Computed values

Within PET-OMat-S (machine-learned potential), B2 KCl (Pm-3m) is found to have a cell volume V (2 atoms) of 56.51 Å³.

hexagonal diamond Si (P63/mmc) was studied in SCC-DFTB (tight binding), where its cell volume V (4 atoms) equals 81.47 Å³ and its volume per atom equals 20.37 Å³.

RbBrCl₂ (Pnma, #62) was studied in r²SCAN+rVV10, where its cell volume V (Z = 4) equals 481.1 Å³.

Mn₂GeTaSe₆ (P3, #143) was studied in r²SCAN+rVV10, where its cell volume V equals 449.6 Å³ and its number of atoms in the cell equals 20.

indium monotelluride (P6₃/mmc, #194) was studied in HSE06+D3, where its cell volume V equals 271.4 Å³ and its number of atoms in the cell equals 8.

Within r²SCAN+rVV10, ordered Mg₀.₇₅Hg₀.₂₅O (Pmn2₁, #31) is found to have a cell volume V of 207.4 Å³ and a number of atoms in the cell of 16.

Within r²SCAN+D3, LaAgSb₂ (P4/nmm, #129) is found to have a cell volume V (Z = 2) of 210.3 Å³.

RuZr3N4 (I4/mmm) was studied in GGA-PBEsol, where its cell volume V (16 atoms) equals 181.1 Å³ and its volume per atom equals 11.32 Å³.

scandium bismuthide (Pm-3m, #221) was studied in PET-OMat-S (machine-learned potential), where its cell volume V equals 52.01 Å³, its number of formula units Z equals 1 and its volume per atom equals 26.00 Å³.

Ni2CuAl4 (R-3m) was studied in AM05, where its cell volume V (hexagonal axes) equals 310.4 Å³ and its number of atoms in the cell equals 21.

Within GGA-PBE, AgCuCl₂ (R3m, #160) is found to have a cell volume V (hexagonal axes) of 277.7 Å³ and a number of formula units Z of 3.

B2 NiMn (Pm-3m, #221) was studied in DFT-LDA, where its cell volume V equals 22.69 Å³ and its number of atoms in the cell equals 2.

Within DFT-LDA, CsKPdSi₂ (P-6m2, #187) is found to have a cell volume V of 188.1 Å³ and a number of atoms in the cell of 5.

Within DFT-LDA, 1T-niobium diselenide is found to have a cell volume V (Z = 1) of 60.25 Å³.

Within r2SCAN meta-GGA, Lu₂TiO₅ (C2/c, #15) is found to have a cell volume V (32 atoms) of 401.3 Å³.

Within r2SCAN meta-GGA, La2EuCaMg2 (I4/mmm) is found to have a cell volume V of 847.0 Å³ and a number of formula units Z of 4.

Within MACE-MPA-0 (machine-learned potential), IrSn₂ (I4/mcm, #140) is found to have a cell volume V of 242.6 Å³ and a number of formula units Z of 4.

Within r²SCAN+rVV10, AgAlCl4 (I-4) is found to have a cell volume V of 318.6 Å³ and a number of atoms in the cell of 12.

Within r2SCAN meta-GGA, La2B4O9 (P-1) is found to have a cell volume V of 309.9 Å³, a number of formula units Z of 2 and a volume per atom of 10.33 Å³.

Cd4HgSe2Te3 (Imm2) was studied in GGA-PBEsol, where its cell volume V (20 atoms) equals 636.0 Å³.

Within r2SCAN meta-GGA, Hf₂SnSb₃ (P-4m2, #115) is found to have a cell volume V of 142.9 Å³ and a number of formula units Z of 1.

Within HSE12, LaYCo (Immm, #71) is found to have a cell volume V of 314.2 Å³, a number of formula units Z of 4 and a volume per atom of 26.18 Å³.

Within r2SCAN meta-GGA, AlB2-type BaGa₂ (P6/mmm, #191) is found to have a cell volume V of 86.61 Å³, a number of atoms in the cell of 3 and a volume per atom of 28.87 Å³.

HgMn₁₅O₄F₂₄ (Cm, #8) was studied in r²SCAN+U, where its cell volume V equals 1077 Å³ and its number of formula units Z equals 2.